Computed values

When HgZn3Te4 in P3m1 is calculated with Stillinger-Weber (force field), the elastic stiffness constant C44 is 15.73 GPa, the isotropic Poisson ratio (VRH) is 0.334, the longitudinal sound velocity vl (polycrystalline) is 3.416 km/s, the polycrystalline transverse sound velocity is 1.707 km/s and the Debye temperature ΘD from the average sound velocity is 184.3 K.